Simulation summary

Q: What does r²SCAN give for Ti4Mn intermetallic [I4/m]?
A: The stiffness matrix element C16 is 26.7 GPa.

Task: estimate the HSE result for the barium rhenium fluoride BaReF6 [R-3m] (remark: doubtful).
Answer: hole conductivity effective mass (directional harmonic mean) 8.173 mₑ and maximum atom-resolved spin moment 1.798 μB

Q: What does HSE give for the (100) face of C2H20CuLi2N6O22P6 [P-1] (H2O-terminated, with O beneath, from the bulk band edges)?
A: The surface ionization potential (IP) is 7.6 eV.

Task: estimate the r²SCAN result for SrGaSbO [P63mc].
Answer: NLO coefficient d_powder 7.40 pm/V, largest nonlinear optical coefficient d with fundamental and second harmonic polarised in the same direction 8.84 pm/V and Miller coefficient 0.021 pm/V